Computed values

HSE06 hybrid DFT run on C10H6N2O4 (#15) finished: calculated min. direct gap = 3.43 eV, calculated band gap with SOC = 3.42 eV
rVV10 run on C7H3ClN2O2 (#2), (001) plane strained biaxially by +2.25%, remaining dimensions unchanged (remark: doubtful) finished: m_h* (harmonic average over directions) = 3.994 m_0
HSE03 run on ZrRhPdAl (#216) finished: density of states within about 0.2 eV of the Fermi energy = 0.568 states/eV per atom, mean Fermi velocity ⟨v_F⟩ = 4.858 10⁵ m/s
r2SCAN meta-GGA run on Ag4OF (#10) finished: mean Ag Bader volume = 16.4 Å3, mean O Bader volume = 11.2 Å3, mean F Bader volume = 10.4 Å3
r2SCAN meta-GGA run on ordered Hf0.8Ti0.2C (#87) finished: vibrational Helmholtz energy A_vib at 50 K = 69 meV atom⁻¹, vibrational Helmholtz energy A_vib at 100 K = 68 meV atom⁻¹, vibrational Helmholtz energy A_vib at 200 K = 59 meV atom⁻¹, vibrational Helmholtz energy A_vib at 298 K = 44 meV atom⁻¹, vibrational Helmholtz energy A_vib at 600 K = -40 meV atom⁻¹, vibrational Helmholtz energy A_vib at 1000 K = -206 meV atom⁻¹
GGA-PBEsol run on Cd4MgS4Se (#160) finished: cell volume per atom = 24.9 Å³ per atom
r2SCAN meta-GGA run on SrAuAl3 (#107) finished: Sr 4d PDOS at E_F (states/eV/Sr atom) = 0.40, Au 5d PDOS at E_F (states/eV/Au atom) = 0.073, Al 3p PDOS at E_F (states/eV/Al atom) = 0.32
r²SCAN + spin-orbit coupling run on BiTe2 (#12), hole carriers (remark: The undoped crystal's own electrons and holes change the coefficient by 10 μV/K or more up to 10¹⁹ per cm³ at 300 K, up to 10¹⁹ at 600 K and up to 10²⁰ at 900 K, and the second set's often at heavier doping and lower temperature too. Those values hang on the gap, and on giving electrons and holes the same relaxation time. r2SCAN usually makes a gap too narrow. HSE06 gives these bands a gap of 0.15 eV) finished: Seebeck coefficient at 900 K and a carrier concentration of 1e+18 cm⁻³ = 15 μV/K, Seebeck coefficient at 900 K and a carrier concentration of 1e+19 cm⁻³ = 42 μV/K, Seebeck coefficient at 900 K and a carrier concentration of 1e+20 cm⁻³ = 174 μV/K, Seebeck coefficient at 900 K and a carrier concentration of 1e+21 cm⁻³ = 94 μV/K
PBEsol+DMFT run on Mn2NiAu3 (#65), at the lattice parameters of Mn2PdAu3 finished: maximum PM-phase persistent d-shell moment = 3.875 μB, largest unscreened (instantaneous) d-shell local moment = 3.960 μB
r2SCAN meta-GGA run on USc2C3 (#71) finished: DOS at the Fermi level (SOC included) = 0.17 per eV per atom
MACE-MPA-0 (machine-learned potential) run on TaCu (#187) finished: G_H = 17.24 GPa, polycrystalline Young's modulus (Hill) = 49.60 GPa, elastic stiffness c11 = 178.0 GPa, elastic stiffness c12 = 172.3 GPa, elastic stiffness c13 = 71.30 GPa, elastic stiffness c33 = 234.4 GPa
GGA-PBEsol run on Sr2AsI (#166) finished: wavenumber of the lowest-lying optical phonon at the Brillouin zone centre (negative if imaginary) = 58.85 cm⁻¹